BaAuInSn2 (Imm2)
functional: r²SCAN
interband imaginary permittivity ε″ at 3 eV: 14
interband imaginary permittivity ε″ at 5 eV: 5.0

KP₄N₇ (Pmn2₁, No. 31)
functional: r2SCAN shifted to the HSE06 gap
n_a(589 nm): 2.00
refractive index along the b axis at 589 nm: 1.96
refractive index n in the crystallographic c direction at λ = 589 nm: 1.96

cobalt antimony sulfide (Pca2₁, No. 29)
functional: MS1
formation energy from the elements: -0.41 eV per atom

YPd₃Ge₂ (yttrium palladium germanide) (P6₃/mmc, No. 194)
functional: r²SCAN
ħω_p (intraband, unscreened): 5.30 eV
minimum unscreened ħω_p over polarizations: 3.18 eV
first (lowest) plasmon energy: 14.18 eV
plasmonic quality factor −ε_1/ε_2 at 633 nm: 0.64
solar-weighted absorptance of an optically thick sample: 35 %
T_lum (film thickness 10 nm): 40 %

AcZnTaO₅ (actinium zinc tantalum oxide) (C2/c, No. 15)
functional: r²SCAN
electric field gradient V_zz at Ta: 11.2 ×10²¹ V/m²
Ta quadrupolar asymmetry parameter η_Q: 0.22
absolute value of eQV_zz/h at the tantalum nucleus: 861 MHz
position of the highest-frequency peak in the tantalum NQR spectrum: 183 MHz

HgNiO (mercury nickel oxide) (Cmmm, No. 65)
functional: r²SCAN
Ni atomic magnetic moment μ(Ni): 1.11 Bohr magnetons
O atomic magnetic moment μ(O): 0.18 Bohr magnetons

KPaSb₂ (potassium protactinium antimonide) (R3̄m, No. 166)
functional: r2SCAN+rVV10
E_hull: 15 meV/atom
cohesive energy: 3.94 eV per atom
theoretical density: 6.01 g/cm3
DFT+SOC formation energy: -0.629 eV per atom

NaLiPo (Pnma, No. 62)
functional: r2SCAN+rVV10
average electron effective mass: 0.15 m0

Cm₆WO₁₂ (R3̄, No. 148)
functional: r²SCAN
largest local spin moment inside an integration sphere: 6.29 Bohr magnetons

Hg5Sn3 (P4/mmm)
functional: GGA-PBEsol
calculated band gap: 0.00 eV

TaMnNi₂ intermetallic (P4/mmm, No. 123)
functional: r²SCAN
Ta atomic magnetic moment μ(Ta): -0.47 Bohr magnetons
Mn atomic magnetic moment μ(Mn): 2.52 Bohr magnetons
Ni atomic magnetic moment μ(Ni): 0.09 Bohr magnetons

C₂₀H₁₃BrO₂S (P1̄, No. 2)
functional: r2SCAN+rVV10
E_hull: 247 meV/atom
cohesive energy: 5.29 eV per atom
theoretical density: 1.71 g/cm3